compound	symmetry	system	method	remark	result
4H-SiC	-	F$_{C}$–P$_{C}$ complex	r2SCAN	F_C–P_C(+4) may not be converged	association energy (F$_{C}^{•••}$ + P$_{C}^{•}$ → (F$_{C}$-P$_{C}$)$^{••••}$, positive if bound) -1.16 eV
CaMgZn17	R3m	-	r2SCAN	-	ρ × λ (worst axis) 15.3 ×10⁻¹⁶ Ω m²
Er3Al5O12	Ia-3d	-	r2SCAN	without LO-TO splitting	highest optical phonon frequency at Γ 880 cm⁻¹
cubic ScN(100) on a cubic GaSb(100) substrate	-	-	r²SCAN+rVV10	-	work of separation 0.96 J/m2; shortest interatomic distance across the interface 1.97 Å; interface dipole (ID) -1.32 eV
1T-HfS$_2$	P-3m1	H$_{i}$ center, in the growth regime where the defect forms most readily	r²SCAN+rVV10 with HSE06 band edges	-	defect formation energy ΔH$_D$,q (q = +1, E$_F$ = E$_V$) 0.04 eV; defect formation energy ΔH$_D$,q (q = -1, E$_F$ = E$_V$) 3.25 eV
orthorhombic Ca3 O6 S1	Cmc2$_1$	-	r2SCAN	-	P$_s$ 5.3 μC/cm²; upper bound on the polarization switching barrier 13.9 meV per atom; polar well depth ΔE per atom (upper bound) 13.9 meV per atom; upper bound on the ideal switching field 49.5 MV/cm; energy of the nonpolar reference structure relative to the polar phase 13.9 meV per atom
4Hb-TaS$_2$	-	As$_{S}$ center (site 1 of 2), 1 out of 24	HSE06+D3(BJ)	-	density of states N(E) averaged over approximately E$_F$ ± 0.4 eV 0.386 states/eV per atom
tetragonal Fe1 Ga2 Pd4 Sc1	P4/mmm	-	r2SCAN	-	calculated E$_{gap}$ 0.00 eV
rhombohedral As2 Ba2 O8 Sr1	R-3m	-	r2SCAN	-	formation energy relative to the convex hull 9 meV per atom; atomisation energy per atom 5.15 eV atom⁻¹; mass density 5.35 g/cm³
NiPtAl	I4mm	-	r2SCAN	-	NN Ni–Al separation 2.43 Å; NN Pt–Al separation 2.58 Å
rhombohedral O13 Pb7 Te1	R3m	-	r2SCAN	-	m$_e$* (∥ ab) 0.47 m0; c-axis electron effective mass 0.70 m0
trigonal Nb6 S8 Zn1	P-3	-	r2SCAN	-	DOS(E$_F$) 0.35 per eV per atom
cubic Cl2 Po1	Fm-3m	-	PET-MAD-S 1.6 (machine-learned potential)	-	lowest zone-center optical phonon frequency (negative if imaginary) -132.5 cm⁻¹
trigonal Al1 O6 Sc1 W1	P-31c	-	r²SCAN + SOC	-	hole-band spin splitting 0.00 meV; valence-band linear Rashba/Dresselhaus spin-splitting coefficient 0.00 eV Å; spin splitting of the conduction band 0.00 meV; k-linear conduction-band spin-splitting coefficient 0.00 eV Å
ZrTa2Ru2	Cmcm	-	r2SCAN	-	cell volume per atom 16.8 Å3/atom
triclinic Au4 Cu1 Si1	P-1	-	r2SCAN	-	Drude plasma frequency 5.12 eV; root-mean-square Fermi velocity 8.00 ×10⁵ m/s; interconnect figure of merit ρλ 15.7 ×10⁻¹⁶ Ω m²; minimum plasma frequency 4.12 eV; max. plasma freq. 6.20 eV; resistivity scaling figure of merit ρλ for the best axis 11.2 ×10⁻¹⁶ Ω m²
orthorhombic O1 Ti6	Cmmm	-	r2SCAN	-	bulk elastic modulus 134 GPa
orthorhombic Cl5 K2 La1	Pnma	-	r²SCAN+rVV10	-	first-order pressure coefficient of the electronic gap 11.5 meV/GPa; calculated change in band gap per unit volumetric strain -0.25 eV; calculated derivative of the smallest direct gap with respect to ln V -0.25 eV; bulk modulus under hydrostatic loading 22.1 GPa
monoclinic La1 O24 Y15	C2	p-type carriers	HSE06 + SOC	The holes are so heavy that they may hop rather than move in bands, which the calculation assumes	(S²σ/τ)_max at T = 300 K 8.4 ×10¹⁰ W/(m K² s); (S²σ/τ)_max at T = 600 K 11 ×10¹⁰ W/(m K² s); (S²σ/τ)_max at T = 900 K 12 ×10¹⁰ W/(m K² s)
zincblende InSb	-	Sb$_{In}$ center, in the growth regime where the defect forms most readily	r²SCAN+rVV10 with HSE06 band edges	further charges may be stable	defect formation energy ΔH$_D$,q (q = +2, E$_F$ = E$_V$) 0.72 eV; defect formation energy ΔH$_D$,q (q = +1, E$_F$ = E$_V$) 0.88 eV
Ba3EuNb2O9	P-3m1	-	r2SCAN	-	barium 5d density of states at the Fermi energy per eV per barium atom 0.025; europium 5d density of states at the Fermi energy per eV per europium atom 0.096; europium 4f density of states at the Fermi energy per eV per europium atom 3.16; niobium 4d density of states at the Fermi energy per eV per niobium atom 0.31; oxygen 2p density of states at the Fermi energy per eV per oxygen atom 0.017
tetragonal Ga3 Pt4 Sb1 Sr2	P-4m2	-	r2SCAN	-	shear modulus G 20.7 GPa; elastic modulus (E) 58.2 GPa; Poisson's ratio ν 0.41; mass density 10.4 g/cm³; bulk modulus under hydrostatic loading 104 GPa; elastic anisotropy index Aᵁ 4.3
orthorhombic Au1 Cu1 Ni4 Sn2	Amm2	-	r2SCAN	-	density of states N(E) averaged over approximately E$_F$ ± 0.2 eV 0.573 states/eV per atom
Y6RhBi2	P-62m	-	r²SCAN+rVV10	-	calculated E$_{gap}$ 0.00 eV
rhombohedral Ag1 Bi2 K5	R-3m	-	r²SCAN+rVV10	-	conduction-band effective mass 0.16 m0
In4AsPBi2	I-4	-	PET-MAD-S 1.6 (machine-learned potential)	without LO-TO splitting	highest optical phonon frequency at Γ 290 cm⁻¹
tetragonal Ga2 Mg3 Sn1	P4/mmm	-	r2SCAN	-	shear modulus G 16.9 GPa; elastic modulus (E) 45.7 GPa; Poisson's ratio ν 0.35; mass density 4.52 g/cm³; bulk modulus under hydrostatic loading 52.0 GPa; elastic anisotropy index Aᵁ 0.28
NaH2Cl	Cmcm	-	r²SCAN+rVV10	-	shortest H–H distance 0.75 Å; NN Na–H separation 2.58 Å; NN Na–Cl separation 2.68 Å
hexagonal O1 Zn1	P6$_3$mc	-	r2SCAN	signs depend on the cell's orientation	d$_{33}$ (SHG) -24.1 pm/V; d$_{31}$ (SHG) 11.2 pm/V
sulphotsumoite (Bi$_3$Te$_2$S)	-	Pb$_{Bi}$ center	a hydrogen-like model (on r²SCAN+rVV10's band mass)	a hydrogen-like estimate	E$_A$ − E$_{VBM}$ of the defect (HSE06) 0.00 eV; min(E$_T$ − E$_V$, E$_C$ − E$_T$) for the deepest defect level in HSE06 0.00 eV
monoclinic C$_{10}$H$_6$O$_2$S$_2$	P2$_1$/c	-	r²SCAN+rVV10	-	2p-projected electron count per C site in the occupied bands 2.7; VBM-referenced center of mass of the occupied C 2p partial DOS -4.66 eV; 1s-projected electron count per H site in the occupied bands 0.7; VBM-referenced center of mass of the occupied H 1s partial DOS -6.04 eV; 2p-projected electron count per O site in the occupied bands 4.6; VBM-referenced center of mass of the occupied O 2p partial DOS -3.46 eV
tetragonal As1 Ga2 Sb1	I-42d	Cr$_{Ga}$ center, in the growth regime where the defect forms most readily	r²SCAN+rVV10 with HSE06 band edges	-	defect formation energy ΔH$_D$,q (q = 0, E$_F$ = E$_V$) 1.30 eV; defect formation energy ΔH$_D$,q (q = -1, E$_F$ = E$_V$) 1.87 eV; defect formation energy ΔH$_D$,q (q = -2, E$_F$ = E$_V$) 3.03 eV